Task: estimate the HSE06 result for Zn₃Be₂Se₃Te₂ (Cm, No. 8).
Answer: unit cell volume 452.7 Å³, number of atoms in the cell 20 and volume per atom 22.63 Å³

Task: estimate the r2SCAN result for Pt₃MnCa₂ (R3̄m, No. 166).
Answer: cell volume (hexagonal axes, Z = 3) 337.0 Å³

Q: What does r2SCAN+rVV10 give for TaPdNiTe₃ (P2₁/m, No. 11)?
A: The cell volume V (Z = 2) is 286.0 Å³.

Q: What does r2SCAN give for Al₄In₄P₄Sb₃As (R3m, No. 160)?
A: The conventional cell volume (hexagonal axes, 48 atoms) is 1279 Å³ and the volume per atom is 26.64 Å³.

Task: estimate the r2SCAN result for Sc₂Sr₂O₅ (C2/m, No. 12).
Answer: volume of the unit cell (Z = 2) 265.3 Å³

Q: What does r2SCAN give for GaMoLa (Pnma, No. 62)?
A: The unit cell volume is 264.7 Å³ and the number of formula units Z is 4.

Task: estimate the r2SCAN+rVV10 result for HfBa₆O₈ (Fm3̄m, No. 225).
Answer: volume of the conventional unit cell (60 atoms) 1231 Å³ and volume per atom 20.52 Å³

Task: estimate the r2SCAN+SOC result for Sn₃Au₄ (I4/mmm, No. 139).
Answer: volume of the conventional unit cell 310.4 Å³ and number of formula units Z 2

Q: What does GAM give for IrKS₂ (P3̄m1, No. 164)?
A: The cell volume V is 82.78 Å³ and the number of atoms in the cell is 4.

Q: What does r2SCAN+D4 give for tetragonal CeC₂?
A: The volume of the unit cell (6 atoms) is 88.64 Å³.

Q: What does r2SCAN give for NbGe₅ (P1̄, No. 2)?
A: The unit cell volume is 1426 Å³, the number of atoms in the cell is 72 and the volume per atom is 19.80 Å³.

Q: What does PBEsol give for RuCr₈ (I4/mmm, No. 139)?
A: The unit cell volume is 206.3 Å³ and the number of atoms in the cell is 18.

Q: What does LDA give for Ni₂CaGe₂ (I4/mmm, No. 139)?
A: The cell volume V is 156.8 Å³, the number of formula units Z is 2 and the volume per atom is 15.68 Å³.

Task: estimate the r2SCAN+rVV10 result for Cu₂RbI₃ (Pnma, No. 62).
Answer: conventional cell volume 788.4 Å³, number of atoms in the cell 24 and volume per atom 32.85 Å³

Q: What does SevenNet-0 (machine-learned potential) give for YHfN2 (R-3m)?
A: The unit cell volume (hexagonal axes, 12 atoms) is 156.4 Å³ and the volume per atom is 13.03 Å³.

Q: What does r2SCAN give for Y6ScInN8 (P2/m)?
A: The volume of the unit cell (16 atoms) is 224.2 Å³.

Q: What does optB86b-vdW give for Cu₂As (P4/nmm, No. 129)?
A: The cell volume V is 85.14 Å³ and the number of formula units Z is 2.

Q: What does WC give for SnAgLiSb₂ (P4̄m2, No. 115)?
A: The volume of the unit cell (Z = 1) is 138.0 Å³ and the volume per atom is 27.59 Å³.

Task: estimate the PBEsol result for Cd₅S₃SeTe (Imm2, No. 44).
Answer: conventional cell volume 543.9 Å³, number of formula units Z 2 and volume per atom 27.20 Å³

Q: What does PET-MAD-S 1.6 (machine-learned potential) give for ZnLa₂BaSe₅ (I4/mcm, No. 140)?
A: The unit-cell volume (36 atoms) is 987.9 Å³ and the volume per atom is 27.44 Å³.

Task: estimate the r2SCAN result for InAgSe₂ (Fdd2, No. 43).
Answer: unit cell volume (Z = 8) 898.3 Å³

Q: What does LDA give for AlB3N2P2 (Pmm2)?
A: The volume of the unit cell (Z = 1) is 103.7 Å³.

Task: estimate the r2SCAN result for SrAlSbO4 (P-1).
Answer: cell volume 411.3 Å³ and number of atoms in the cell 28

Q: What does N12 give for VCsSSe₂ (P1̄, No. 2)?
A: The unit cell volume is 293.8 Å³ and the number of formula units Z is 2.

Task: estimate the r2SCAN result for ZrY₂LaO (P4/mmm, No. 123).
Answer: conventional cell volume (5 atoms) 118.8 Å³

Task: estimate the r2SCAN result for LaTaN2O (Fmmm).
Answer: unit cell volume 526.0 Å³ and number of atoms in the cell 40

Task: estimate the LDA result for ZrSb (Fm3̄m, No. 225).
Answer: volume of the unit cell 188.5 Å³, number of atoms in the cell 8 and volume per atom 23.57 Å³

Task: estimate the SevenNet-0 (machine-learned potential) result for HfCdCu₂S₂Se₂ (Fmm2, No. 42).
Answer: volume of the conventional unit cell 746.8 Å³ and number of atoms in the cell 32

Task: estimate the MACE-MPA-0 (machine-learned potential) result for CaY2Zn2Au (I4mm).
Answer: volume of the conventional unit cell 567.5 Å³ and number of formula units Z 4

Q: What does WC give for Ga₂In₂PSbAs₂ (Pm, No. 6)?
A: The unit cell volume is 213.1 Å³ and the number of formula units Z is 1.

Task: estimate the r2SCAN result for hcp Pb (P6₃/mmc, No. 194).
Answer: conventional cell volume 61.94 Å³ and number of atoms in the cell 2

Task: estimate the r2SCAN result for AuCuCs₂O₂ (Imm2, No. 44).
Answer: cell volume V (Z = 4) 619.2 Å³ and volume per atom 25.80 Å³